DFT results

r²SCAN gives SrEuCmNbO6 in P-1 a mean net atomic charge of Sr from Bader analysis of 1.61 e, a mean net atomic charge of Eu from Bader analysis of 1.65 e, a mean net Bader charge per curium atom of 2.05 e, a mean net atomic charge of Nb from Bader analysis of 2.82 e and a mean net atomic charge of O from Bader analysis of -1.36 e.

r²SCAN predicts that Ca(BF4)F in C2/c has a mean net atomic charge of Ca from Bader analysis of 1.72 e, a mean net atomic charge of B from Bader analysis of 2.53 e and a mean net atomic charge of F from Bader analysis of -0.85 e.

r²SCAN predicts that TmNi3Ga2 in P6/mmm has a mean net atomic charge of Tm from Bader analysis of 1.63 e, a mean net atomic charge of Ni from Bader analysis of -0.55 e and a mean net atomic charge of Ga from Bader analysis of 0.01 e.

r²SCAN predicts that Rb2BaCr2O8 in R-3m has a mean net atomic charge of Rb from Bader analysis of 0.89 e, a mean net atomic charge of Ba from Bader analysis of 1.69 e, a mean net atomic charge of Cr from Bader analysis of 2.17 e and a mean net atomic charge of O from Bader analysis of -0.98 e.

r2SCAN+U+rVV10 gives FeCl2F2 in Cmmm a mean net atomic charge of Fe from Bader analysis of 1.98 e, a mean net atomic charge of Cl from Bader analysis of -0.27 e and a mean net atomic charge of F from Bader analysis of -0.72 e.

r²SCAN gives Y6AgAl5 in Cmmm a mean net atomic charge of Y from Bader analysis of 1.41 e, a mean net atomic charge of Ag from Bader analysis of -1.32 e and a mean net atomic charge of Al from Bader analysis of -1.42 e.

r2SCAN+rVV10 gives ordered Hf0.5Ti0.5Se2 in C2/m a mean net atomic charge of Hf from Bader analysis of 2.05 e, a mean net atomic charge of Ti from Bader analysis of 1.74 e and a mean net atomic charge of Se from Bader analysis of -0.95 e.

r²SCAN predicts that Au2AgGa in P4/mmm has a mean net atomic charge of Au from Bader analysis of -0.43 e, a mean net atomic charge of Ag from Bader analysis of 0.24 e and a mean net atomic charge of Ga from Bader analysis of 0.63 e.

r²SCAN predicts that Mg4In2Ga5 in P2/m has a mean net atomic charge of Mg from Bader analysis of 1.53 e, a mean net atomic charge of In from Bader analysis of -0.47 e and a mean net atomic charge of Ga from Bader analysis of -1.04 e.

r²SCAN gives RhIr2InB in P4/mmm a mean net atomic charge of Rh from Bader analysis of -0.17 e, a mean net atomic charge of Ir from Bader analysis of -0.47 e, a mean net atomic charge of In from Bader analysis of 1.03 e and a mean net atomic charge of B from Bader analysis of 0.07 e.

r²SCAN predicts that Y2GaAl in P21/m has a mean net atomic charge of Y from Bader analysis of 1.54 e, a mean net atomic charge of Ga from Bader analysis of -2.20 e and a mean net atomic charge of Al from Bader analysis of -0.87 e.

r2SCAN+rVV10 gives C14H26N2O8 in C2 a mean net atomic charge of C from Bader analysis of 0.53 e, a mean net atomic charge of H from Bader analysis of 0.19 e, a mean net atomic charge of O from Bader analysis of -1.26 e and a mean net atomic charge of N from Bader analysis of -1.18 e.

r2SCAN+rVV10 predicts that C10H14CoN4O8 in P-1 has a mean net atomic charge of Co from Bader analysis of 1.42 e, a mean net atomic charge of C from Bader analysis of 0.81 e, a mean net atomic charge of O from Bader analysis of -1.26 e, a mean net atomic charge of N from Bader analysis of -1.33 e and a mean net atomic charge of H from Bader analysis of 0.42 e.

r2SCAN+U+rVV10 gives CoSnBr6 in C2/c a mean net atomic charge of Co from Bader analysis of 1.14 e, a mean net atomic charge of Sn from Bader analysis of 1.78 e and a mean net atomic charge of Br from Bader analysis of -0.49 e.

r²SCAN predicts that TiOsP in P-62m has a mean net atomic charge of Ti from Bader analysis of 1.50 e, a mean net atomic charge of Os from Bader analysis of -0.60 e and a mean net atomic charge of P from Bader analysis of -0.90 e.

r²SCAN gives Hf3Fe8Sn in R3m a mean net atomic charge of Hf from Bader analysis of 1.36 e, a mean net atomic charge of Fe from Bader analysis of -0.48 e and a mean net atomic charge of Sn from Bader analysis of -0.22 e.

r²SCAN predicts that Sr2Ag2Al3 in C2/m has a mean net atomic charge of Sr from Bader analysis of 1.29 e, a mean net atomic charge of Ag from Bader analysis of -1.72 e and a mean net atomic charge of Al from Bader analysis of 0.29 e.

r2SCAN+rVV10 predicts that CH6F6N3P in R-3m has a mean net atomic charge of C from Bader analysis of 1.89 e, a mean net atomic charge of H from Bader analysis of 0.49 e, a mean net atomic charge of P from Bader analysis of 4.00 e, a mean net atomic charge of N from Bader analysis of -1.29 e and a mean net atomic charge of F from Bader analysis of -0.83 e.

r²SCAN gives Sr3Au4Sn4 in Immm a mean net atomic charge of Sr from Bader analysis of 1.45 e, a mean net atomic charge of Au from Bader analysis of -1.08 e and a mean net atomic charge of Sn from Bader analysis of -0.01 e.

r²SCAN predicts that Ca2Zn4InGe3 in P-4m2 has a mean net atomic charge of Ca from Bader analysis of 1.42 e, a mean net atomic charge of Zn from Bader analysis of -0.01 e, a mean net atomic charge of In from Bader analysis of -0.10 e and a mean net atomic charge of Ge from Bader analysis of -0.90 e.

r²SCAN gives Pt6AgZn in P4/mmm a mean net atomic charge of Pt from Bader analysis of -0.20 e, a mean net atomic charge of Ag from Bader analysis of 0.35 e and a mean net atomic charge of Zn from Bader analysis of 0.84 e.

r2SCAN+rVV10 predicts that C13H9BrOS in P21 has a mean net atomic charge of C from Bader analysis of 0.01 e, a mean net atomic charge of H from Bader analysis of 0.09 e, a mean net atomic charge of O from Bader analysis of -1.20 e, a mean net atomic charge of S from Bader analysis of 0.28 e and a mean net atomic charge of Br from Bader analysis of -0.09 e.

r²SCAN predicts that Ba3CrN4 in Pnma has a mean net atomic charge of Ba from Bader analysis of 1.40 e, a mean net atomic charge of Cr from Bader analysis of 1.73 e and a mean net atomic charge of N from Bader analysis of -1.48 e.

r²SCAN gives BaMgAgAl2 in Imm2 a mean net atomic charge of Ba from Bader analysis of 1.19 e, a mean net atomic charge of Mg from Bader analysis of 1.38 e, a mean net atomic charge of Ag from Bader analysis of -1.52 e and a mean net atomic charge of Al from Bader analysis of -0.53 e.